DFT results

Zr2FePdBi2 (I-42d) | DFT (r2SCAN) (remark: signs depend on the cell's orientation) | ionic part of the EO coefficient r$_{63}$: 2.37 pm/V | ionic part of the EO coefficient r$_{41}$: 1.13 pm/V
hexagonal Na$_{3}$Ca$_{3}$GaP$_{4}$ (sodium calcium gallium phosphide) (P6$_{3}$mc, No. 186) | DFT (r2SCAN) (remark: signs depend on the cell's orientation) | ionic part of the EO coefficient r$_{13}$: 1.17 pm/V | ionic part of the EO coefficient r$_{33}$: -0.48 pm/V | ionic part of the EO coefficient r$_{51}$: 0.70 pm/V
tetragonal Na$_{5}$Tb$_{4}$Si$_{4}$O$_{16}$F (I-4, No. 82) | DFT (r2SCAN) (remark: signs depend on the cell's orientation) | ionic part of the EO coefficient r$_{63}$: 0.24 pm/V | ionic part of the EO coefficient r$_{41}$: 0.21 pm/V | ionic part of the EO coefficient r$_{51}$: -0.04 pm/V
orthorhombic gallium phosphate (C222$_{1}$, No. 20) | DFT (r2SCAN) (remark: signs depend on the cell's orientation) | ionic part of the EO coefficient r$_{63}$: 0.55 pm/V | ionic part of the EO coefficient r$_{52}$: 0.38 pm/V | ionic part of the EO coefficient r$_{41}$: 0.17 pm/V
Mg2MoO4(SeO3) (P21) | DFT (r2SCAN) (remark: signs depend on the cell's orientation) | ionic part of the EO coefficient r$_{52}$: -0.96 pm/V | ionic part of the EO coefficient r$_{12}$: -0.59 pm/V | ionic part of the EO coefficient r$_{32}$: -0.78 pm/V | ionic part of the EO coefficient r$_{61}$: -0.50 pm/V | ionic part of the EO coefficient r$_{41}$: -0.60 pm/V | ionic part of the EO coefficient r$_{63}$: -0.45 pm/V
cinnabar-type HgSe (P3221) | r2SCAN and r2SCAN+rVV10 (remark: signs depend on the cell's orientation) | ionic part of the EO coefficient r$_{11}$: 2.68 pm/V | ionic part of the EO coefficient r$_{41}$: -0.94 pm/V
cubic hafnium(IV) nitride (I-43d, No. 220) | DFT (r2SCAN) (remark: signs depend on the cell's orientation) | ionic part of the EO coefficient r$_{41}$: 1.13 pm/V
InAl2N3 (Cmc21) | DFT (r2SCAN) (remark: signs depend on the cell's orientation) | ionic part of the EO coefficient r$_{33}$: -1.93 pm/V | ionic part of the EO coefficient r$_{13}$: 0.80 pm/V | ionic part of the EO coefficient r$_{51}$: 0.48 pm/V | ionic part of the EO coefficient r$_{23}$: 0.80 pm/V | ionic part of the EO coefficient r$_{42}$: 0.42 pm/V